{"formula": "Rh5Mg2GeB2", "sg": "P4/mbm, No. 127", "xc": "r2SCAN+SOC", "remark": "The undoped crystal's own electrons and holes change the coefficient by 10 μV/K or more up to 10²⁰ per cm³ at 300 K, up to 10²⁰ at 600 K and up to 10²¹ at 900 K, and the second set's often at heavier doping and lower temperature too. Those values hang on the overlap, and on giving electrons and holes the same relaxation time. r2SCAN can close a real gap", "S_undoped(300 K) [μV K⁻¹]": 22, "S_undoped(600 K) [μV K⁻¹]": 26, "S_undoped(900 K) [μV K⁻¹]": 28}
{"formula": "Bi2CoTi6", "sg": "P-62m, No. 189", "xc": "DFT-r2SCAN", "average Bader charge of Ti [e]": 0.97, "average Bader charge of Co [e]": -2.48, "average Bader charge of Bi [e]": -1.66}
{"formula": "CdCsAsBr6", "sg": "P312, No. 149", "xc": "r2SCAN+rVV10 shifted to the HSE06 gap", "absorption threshold for vertical transitions at α = 1 μm⁻¹ [eV]": 4.02, "computed absorption edge offset above Eg [eV]": 0.09, "absorption threshold for vertical transitions at α = 10 μm⁻¹ [eV]": 4.02, "optical absorption coefficient for vertical transitions at a wavelength of 589 nm [per μm]": 0.00, "η_max of an ideal 0.5 μm thick solar cell (direct transitions only) [%]": 0.0}
{"formula": "TiGeRuO6", "sg": "P2_1, No. 4", "xc": "DFT-r2SCAN", "largest site-resolved magnetic moment [Bohr magnetons]": 1.04}
{"formula": "BaMn2Sn2", "sg": "I4/mmm", "case": "+1.5% shear strain between [100] and [001]", "xc": "DFT-r2SCAN", "wavenumber of the lowest-lying optical phonon at the Brillouin zone centre (negative if imaginary) [1/cm]": 40.92}
{"formula": "CaInAlS4", "sg": "Cmcm", "case": "at 300 K", "xc": "DFT-r2SCAN", "50% thermal conductivity accumulation frequency at 100 nm grain size [1/cm]": 59, "90% thermal conductivity accumulation frequency at 100 nm grain size [1/cm]": 168}
{"formula": "MnPt3Al2", "sg": "Imma", "xc": "DFT-r2SCAN", "bandgap calculated with spin–orbit coupling (SOC) [eV]": 0.00}
{"formula": "InAgMg2Se4", "sg": "I-42m, No. 121", "xc": "DFT-r2SCAN", "formation energy from the elements [eV per atom]": -1.00}